DFT results

CeIrCoO6 in P312
functional: DFT-r2SCAN
remark: another spin order may be lower
total magnetic moment: 2.00 μB per formula unit

RbCr5S8 in C2/m
functional: AM05
remark: other calculations of this phase find no net moment
net moment: 15.00 μB/formula unit